When zinc-blende CdTe is calculated with DFT (PBEsol) (remark: doubtful), the unit-cell volume is 273.7 Å³ and the number of formula units Z is 4.

We ran r2SCAN meta-GGA on KAgRhF6 [P312] and found that its cell volume V is 155.9 Å³ and its number of atoms in the cell is 9.

When Ti3TaMoAl [I4/mmm] is calculated with HISS, the unit-cell volume is 394.9 Å³, the number of atoms in the cell is 24 and the volume per atom is 16.45 Å³.

When NbVC [P3m1] is calculated with DFT (PBE), the unit-cell volume (Z = 1) is 37.78 Å³.

When HfZrGa6 [I4mm] is calculated with PET-OMat-S (machine-learned potential), the unit cell volume is 279.0 Å³, the number of formula units Z is 2 and the volume per atom is 17.44 Å³.

When beta-Mg3As2 [P-3m1] is calculated with PET-OMAD-S (machine-learned potential), the cell volume V is 104.9 Å³, the number of atoms in the cell is 5 and the volume per atom is 20.98 Å³.

We ran r²SCAN+rVV10 on BaSr2As2 [P-3m1] and found that its unit cell volume (Z = 1) is 179.2 Å³.

When NbWMo2S8 [Cm] is calculated with PBE+D3(BJ), the unit cell volume is 422.0 Å³, the number of formula units Z is 2 and the volume per atom is 17.58 Å³.

When SiGe7 [P3m1] is calculated with DFT (PBEsol), the volume of the unit cell is 180.3 Å³, the number of formula units Z is 1 and the volume per atom is 22.54 Å³.

When InZr4N4 [I4/mmm] is calculated with r2SCAN meta-GGA, the unit cell volume (18 atoms) is 258.3 Å³.

We ran r2SCAN meta-GGA on ZnP2 [Pna2_1] and found that its unit-cell volume (12 atoms) is 235.9 Å³ and its volume per atom is 19.66 Å³.

We ran DFT (PBEsol) on YFeSi2 [Cmcm] and found that its unit cell volume is 255.2 Å³, its number of formula units Z is 4 and its volume per atom is 15.95 Å³.